DFT results

PET-MAD-S 1.6+D3(BJ) (machine-learned potential) run on ZrSnSe4 (Cmc21), sheet, 2 layers finished: cleavage energy = 0.33 J/m²
r2SCAN+D3(BJ) run on Ta₅S₈ (tantalum sulfide) (C2/m), two-dimensional (2D) nanosheet, 2-layer finished: cleavage energy = 0.55 J/m²
rVV10 run on hafnium(IV) sulfide (HfS₂) (R3̄m), two-dimensional (2D) nanosheet, number of layers: 1 finished: cleavage energy = 0.35 J/m²
HSE06+D3 run on GaTe (R-3m), sheet, 3 layers finished: cleavage energy = 0.19 J/m²
rVV10 run on AgHS (Aem2), two-dimensional (2D) nanosheet, 2-layer finished: cleavage energy = 0.42 J/m²
rVV10 run on zirconium(IV) telluride (ZrTe₂) (R3̄m), two-dimensional (2D) nanosheet, 2-layer finished: cleavage energy = 0.39 J/m²
HSE06+D3 run on PtSSe (Pm), two-dimensional (2D) nanosheet, number of layers: 1 finished: cleavage energy = 0.34 J/m²
r2SCAN+rVV10 run on Bi₂BrClO₂ (P4mm), two-dimensional (2D) nanosheet, number of layers: 1 finished: cleavage energy = 0.36 J/m²
SevenNet-0+D3(BJ) (machine-learned potential) run on TlAu3O6 (C2/m), sheet, 1 layer finished: cleavage energy = 0.63 J/m²
MACE-MPA-0+D3(BJ) (machine-learned potential) run on ScSiSe3 (R-3), sheet, 1 layer finished: cleavage energy = 0.33 J/m²
r2SCAN+D3(BJ) run on TaSe2H (R3m), sheet, 3 layers finished: cleavage energy = 0.44 J/m²
HSE06+D3 run on AlGaSSe (P3m1), two-dimensional (2D) nanosheet, number of layers: 1 finished: cleavage energy = 0.20 J/m²
rev-vdW-DF2 run on ClIPb (P3m1), two-dimensional (2D) nanosheet, number of layers: 1 finished: cleavage energy = 0.18 J/m²
HSE06+D3 run on AsS₄Y (P1̄), two-dimensional (2D) nanosheet, number of layers: 1 finished: cleavage energy = 0.18 J/m²
HSE06+D3 run on Nb₂W₂O₁₁ (niobium tungsten oxide) (R3̄m), two-dimensional (2D) nanosheet, 2-layer finished: cleavage energy = 0.47 J/m²
HSE06+D3 run on Ag₂HfCl₆ (silver hafnium chloride) (P3̄1m), two-dimensional (2D) nanosheet, 3-layer finished: cleavage energy = 0.15 J/m²
HSE06+D3 run on scandium(III) iodide (ScI₃) (R3̄), two-dimensional (2D) nanosheet, 2-layer finished: cleavage energy = 0.13 J/m²
rev-vdW-DF2 run on Hf2NbTe2 (I4/mmm), sheet, 2 layers (remark: doubtful) finished: cleavage energy = 0.47 J/m²
r2SCAN+rVV10 run on Pb₅SnSe₆ (lead tin selenide) (Amm2), two-dimensional (2D) nanosheet, number of layers: 1 finished: cleavage energy = 0.47 J/m²
r2SCAN+D3(BJ) run on AsCo₂Te₂ (P6₃/mmc), two-dimensional (2D) nanosheet, number of layers: 1 finished: cleavage energy = 0.48 J/m²
r2SCAN+rVV10 run on dialuminum triselenide (Al₂Se₃) (P3m1), two-dimensional (2D) nanosheet, 3-layer finished: cleavage energy = 0.51 J/m²
r2SCAN+D3(BJ) run on CuI (P-3m1), sheet, 3 layers finished: cleavage energy = 0.31 J/m²
rVV10 run on Ge₂MgO₆Sn (R3), two-dimensional (2D) nanosheet, number of layers: 1 (remark: doubtful: this method may have relaxed the cell to another structure than the given one) finished: cleavage energy = 0.36 J/m²
r2SCAN+D3(BJ) run on At₂Br (C2), two-dimensional (2D) nanosheet, 2-layer finished: cleavage energy = 0.21 J/m²
PET-OMAD-S+D3(BJ) (machine-learned potential) run on SSeW (Pnnm), two-dimensional (2D) nanosheet, 2-layer finished: cleavage energy = 0.96 J/m²
HSE06+D3 run on Bi₃S₄Sb₃Te₅ (P1), two-dimensional (2D) nanosheet, 2-layer finished: cleavage energy = 0.21 J/m²
HSE06+D3 run on scandium(III) bromide (ScBr₃) (R3̄), two-dimensional (2D) nanosheet, number of layers: 1 finished: cleavage energy = 0.13 J/m²
HSE06+D3 run on Mo₂SSe₅W (Cm), two-dimensional (2D) nanosheet, 2-layer finished: cleavage energy = 0.37 J/m²
r2SCAN+D3(BJ) run on CF₂Sc₂ (P3̄m1), two-dimensional (2D) nanosheet, 2-layer finished: cleavage energy = 0.54 J/m²
rVV10 run on Bi5SbS4Te5 (Cm), sheet, 1 layer finished: cleavage energy = 0.38 J/m²
r2SCAN+D3(BJ) run on YInSe3 (P3m1), sheet, 3 layers finished: cleavage energy = 0.54 J/m²
rVV10 run on Zr₃TaS₈ (zirconium tantalum sulfide) (R3̄m), two-dimensional (2D) nanosheet, 3-layer finished: cleavage energy = 0.39 J/m²